{"formula": "tetragonal Au1 Cs5 I4", "sg": "I4/m, no. 87", "xc": "HSE06 hybrid DFT", "theoretical minimum vertical gap between the valence and conduction bands [eV]": 4.14, "theoretical energy gap including spin-orbit interaction [eV]": 4.02, "theoretical direct band gap with SOC [eV]": 4.04}
{"formula": "tetragonal Ce1 O4 Si1", "sg": "I41/amd, no. 141", "xc": "r2SCAN meta-GGA", "effective hole mass parallel to the ab plane [m_e]": 1.7, "hole mass parallel to the c-axis [m_e]": 4.3}
{"formula": "C12A7 electride (Ca6Al7O16)", "case": "calcium 2p3/2 core state", "xc": "HSE06 hybrid DFT", "binding energy below the Fermi energy [eV]": 345.73}
{"formula": "Mn3Sb5O9I3", "sg": "P-1", "xc": "r2SCAN+U+rVV10", "hole density-of-states effective mass [m_e]": 4.8, "effective density of states in the valence band at room temperature [cm⁻³]": 2.6e+20, "splitting between the top valence band and the next same-spin band [eV]": 0.01}